We ran r²SCAN on anti-bixbyite Mg3P2 and found that its average on-site force constant of Mg is 91 N/m and its average on-site force constant of P is 135 N/m. When YAu3 (P63/mmc) is calculated with r²SCAN, the N(E_F) is 0.36 per eV per atom. When La2MgAu4Sn3 (P-4m2) is calculated with r²SCAN, the optical absorption per unit volume of a small spherical particle in water between 400 and 700 nm is 16 μm²/μm³ and the optical absorption per unit volume of a small spherical particle in water between 700 and 1350 nm is 6.7 μm²/μm³. When SnAs2 (Pa-3) is calculated with r²SCAN+rVV10, the Sn-5s N(E_F) per eV per Sn atom is 0.15, the Sn-5p N(E_F) per eV per Sn atom is 0.055, the As-4s N(E_F) per eV per As atom is 0.019 and the As-4p N(E_F) per eV per As atom is 0.29. When Ta2NiS5 (Cmcm) is calculated with r²SCAN+SOC (remark: The undoped crystal's own electrons and holes change the coefficient by 10 μV/K or more up to 10²⁰ per cm³ at 300 K, up to 10²⁰ at 600 K and up to 10²¹ at 900 K, and the second set's often at heavier doping and lower temperature too. Those values, of which some even have their sign reversed, hang on the gap, and on giving electrons and holes the same relaxation time. r2SCAN usually makes a gap too narrow. HSE06 gives these bands a gap of 0.46 eV), the intrinsic σ/τ along the a axis at 300 K is 14 ×10¹⁸ per Ω m s, the intrinsic σ/τ along the a axis at 600 K is 29 ×10¹⁸ per Ω m s, the intrinsic σ/τ along the a axis at 900 K is 41 ×10¹⁸ per Ω m s, the b-axis electrical conductivity per relaxation time σ/τ of the undoped material at 300 K is 0.16 ×10¹⁸ per Ω m s, the b-axis electrical conductivity per relaxation time σ/τ of the undoped material at 600 K is 0.29 ×10¹⁸ per Ω m s and the b-axis electrical conductivity per relaxation time σ/τ of the undoped material at 900 K is 0.44 ×10¹⁸ per Ω m s. When holes in GaAl3As4 (P-43m) is calculated with PBEsol on HSE06 bands+SOC, the high-energy cut-off of the phonon spectrum is 48 meV. When Ba2RhP (Amm2) is calculated with r²SCAN+rVV10, the intraband plasma frequency is 1.32 eV, the Fermi-surface rms average of v_F is 3.09 ×10⁵ m/s, the resistivity–mean free path product (ρλ) is 101 ×10⁻¹⁶ Ω m², the minimum plasma energy ħω_p is 0.76 eV, the maximum Drude plasma frequency is 1.99 eV and the product of bulk resistivity and mean free path (ρ_0λ) along the optimal axis is 49.8 ×10⁻¹⁶ Ω m². We ran r²SCAN on Sr3TeO6 (P21/c) and found that its F_vib(50 K) is 58 meV atom⁻¹, its F_vib(100 K) is 56 meV atom⁻¹, its F_vib(200 K) is 44 meV atom⁻¹, its F_vib(298 K) is 23 meV atom⁻¹, its F_vib(600 K) is -76 meV atom⁻¹ and its F_vib(1000 K) is -264 meV atom⁻¹. We ran r²SCAN+rVV10 on neutral Al on the Cu site in PtNi2CuAl4 (Pmmm) (cell size N_atoms = 32) and found that its electronic density of states near the Fermi level (within about 0.4 eV) is 0.278 states/eV per atom. We ran r²SCAN on the complex formed by Ga on the Si site and Cu at an interstitial site in quartz (SiO2) (P3221) (remark: the host may rearrange around Ga_Si–Cu_i(-2); the host may rearrange around Cu_i(-1)) and found that its E_b (Ga(Si)^- + Cu(i)^- -> (Ga(Si)-Cu(i))^2-, positive means attraction) is -0.14 eV. When Cs2RbMnF6 (I4/m) is calculated with r²SCAN+U, the m_h* (ab plane) is 31 m_0 and the hole eff. mass (c direction) is 1.6 m_0. When Ga2AlCrS6 (C2/c) (600 K) is calculated with r²SCAN, the 3rd-order/2nd-order force ratio in percent for thermal displacements with classical statistics is 23, the % of heat-carrying phonon scattering from 4ph processes is 14 and the percentage of κ_lat carried by phonon coherences is 13. We ran the study of a defect (r²SCAN+rVV10, against HSE06's band edges) on S on the Cl site in vacancy-ordered double perovskite Cs2HfCl6 and found that its E_f(defect) at E_F = (E_V + E_C)/2 for the most favorable chemical potentials is 1.35 eV. When Cs3GaTe3 (C2/m) is calculated with r²SCAN+rVV10, the electron band mass is 0.83 m_0. When In2Ga6As3PSb4 (Fmm2) is calculated with HSE, the formation energy referenced to the P-4m2 phases of InGa3P2Sb2 and InGa3As2Sb2 is 0.423 meV atom⁻¹. When Hf2Au8Al (Immm) is calculated with r²SCAN, the N(E_F) is 0.28 per eV per atom.